Compound & Symmetry & Method & m$_{e}$* (∥ ab) [m_0] & Effective mass of electrons along the crystallographic c axis [m_0] \\
\hline
Ba2NAt & R-3m & r2SCAN+rVV10 & 0.49 & 0.87 \\